Q: What does r2SCAN give for Y3Ir [Pnma]?
A: The cell volume per atom is 27 Å³/atom.

Task: estimate the r²SCAN+U result for KFeSe2O8 [C2/m].
Answer: average QTAIM charge of K 0.91 e, average QTAIM charge of Fe 2.05 e, average QTAIM charge of Se 3.00 e and average QTAIM charge of O -1.12 e